compound  symmetry  theory  result
BaCa$_2$Ag$_6$  #191  r²SCAN  energy above the convex hull 53 meV atom⁻¹; cohesive energy E$_c$ 2.83 eV per atom; DOS(E$_F$) 0.40 per eV per atom; bare Sommerfeld coefficient 8.55 mJ/(mol K²); ρ 6.29 g/cm³
ScHf$_4$Zn$_5$  #123  r²SCAN  energy above the convex hull 16 meV atom⁻¹; cohesive energy E$_c$ 3.95 eV per atom; DOS(E$_F$) 0.47 per eV per atom; bare Sommerfeld coefficient 11.1 mJ/(mol K²); ρ 10.14 g/cm³; formation energy per atom including spin-orbit coupling -0.266 eV per atom
Au$_2$NiAl  #123  r²SCAN  energy above the convex hull 97 meV atom⁻¹; cohesive energy E$_c$ 4.01 eV per atom; DOS(E$_F$) 0.46 per eV per atom; bare Sommerfeld coefficient 4.32 mJ/(mol K²); ρ 13.52 g/cm³; formation energy per atom including spin-orbit coupling -0.266 eV per atom
CuAu$_5$  #189  r²SCAN  energy above the convex hull 31 meV atom⁻¹; cohesive energy E$_c$ 3.49 eV per atom; DOS(E$_F$) 0.29 per eV per atom; bare Sommerfeld coefficient 4.08 mJ/(mol K²); ρ 17.38 g/cm³; formation energy per atom including spin-orbit coupling 0.003 eV per atom
Mn$_3$Rh  #139  r²SCAN  energy above the convex hull 8 meV atom⁻¹; cohesive energy E$_c$ 4.10 eV per atom; DOS(E$_F$) 0.43 per eV per atom; bare Sommerfeld coefficient 4.12 mJ/(mol K²); ρ 7.90 g/cm³
LaRhIr2Ga4  R-3m  r²SCAN  energy above the convex hull 69 meV atom⁻¹; cohesive energy E$_c$ 5.07 eV per atom; DOS(E$_F$) 0.36 per eV per atom; bare Sommerfeld coefficient 6.72 mJ/(mol K²); ρ 10.85 g/cm³; formation energy per atom including spin-orbit coupling -0.686 eV per atom
YNiCu  #187  r²SCAN  energy above the convex hull 38 meV atom⁻¹; cohesive energy E$_c$ 4.49 eV per atom; DOS(E$_F$) 0.71 per eV per atom; bare Sommerfeld coefficient 5.04 mJ/(mol K²); ρ 6.65 g/cm³
Re$_3$N  #187  r²SCAN  energy above the convex hull 0.0 meV atom⁻¹; cohesive energy E$_c$ 6.96 eV per atom; DOS(E$_F$) 0.42 per eV per atom; bare Sommerfeld coefficient 3.96 mJ/(mol K²); ρ 19.46 g/cm³; formation energy per atom including spin-orbit coupling -0.066 eV per atom
Mg2Ir2P  P4/mbm  r²SCAN  energy above the convex hull 116 meV atom⁻¹; cohesive energy E$_c$ 4.70 eV per atom; DOS(E$_F$) 0.47 per eV per atom; bare Sommerfeld coefficient 5.55 mJ/(mol K²); ρ 9.63 g/cm³; formation energy per atom including spin-orbit coupling -0.468 eV per atom
ordered Ba$_{0.5}$Sr$_{0.5}$Pd  #38  r²SCAN  energy above the convex hull 12 meV atom⁻¹; cohesive energy E$_c$ 3.59 eV per atom; DOS(E$_F$) 0.14 per eV per atom; bare Sommerfeld coefficient 0.64 mJ/(mol K²); ρ 6.29 g/cm³
Sc$_6$Co$_5$Ru  #71  r²SCAN  energy above the convex hull 10 meV atom⁻¹; cohesive energy E$_c$ 4.85 eV per atom; DOS(E$_F$) 0.26 per eV per atom; bare Sommerfeld coefficient 7.3 mJ/(mol K²); ρ 5.89 g/cm³
Ba$_2$Ag$_3$In$_4$Ge  #115  r²SCAN  energy above the convex hull 58 meV atom⁻¹; cohesive energy E$_c$ 2.99 eV per atom; DOS(E$_F$) 0.54 per eV per atom; bare Sommerfeld coefficient 12.7 mJ/(mol K²); ρ 7.00 g/cm³